Li2YSbTeSe3 (Pm) was studied in PET-OMAD-S (machine-learned potential), where its unit cell volume equals 189.5 Å³, its number of atoms in the cell equals 8 and its volume per atom equals 23.69 Å³.
AgAuInAlS2Se2 (C2) was studied in MACE-MPA-0+D3(BJ) (machine-learned potential), where its cell volume equals 381.0 Å³, its number of atoms in the cell equals 16 and its volume per atom equals 23.81 Å³.
Within r2SCAN, NbCoNi₆ (C2/m) is found to have a cell volume (Z = 2) of 181.9 Å³ and a volume per atom of 11.37 Å³.
Within rVV10, SnC2N2Te2 (P-1) is found to have a cell volume of 344.4 Å³ and a number of formula units Z of 2.
Within r2SCAN, Fe₂Co₃Ga (C2/m) is found to have a unit cell volume of 139.2 Å³, a number of formula units Z of 2 and a volume per atom of 11.60 Å³.
Within PBEsol, Li₄In₂AlAs (C2/m) is found to have a unit-cell volume (16 atoms) of 279.5 Å³.
Hf2Ir (I4/mcm) was studied in AM05, where its unit cell volume (12 atoms) equals 230.4 Å³.
Within r2SCAN, MgHfF₆ (Fm3̄m) is found to have a cell volume V (Z = 4) of 502.9 Å³ and a volume per atom of 15.72 Å³.
Within HSE06, BaCuSi (P-6m2) is found to have a volume of the conventional unit cell of 76.36 Å³, a number of formula units Z of 1 and a volume per atom of 25.45 Å³.
YAl5N6 (C2/m) was studied in PBE, where its unit cell volume (24 atoms) equals 229.5 Å³.
Within r2SCAN, NaLaRu₄As₄ (Cmmm) is found to have a volume of the conventional unit cell of 372.8 Å³ and a number of formula units Z of 2.
Within r2SCAN, Sn₅C (R3̄m) is found to have a unit-cell volume (hexagonal axes) of 1203 Å³ and a number of atoms in the cell of 36.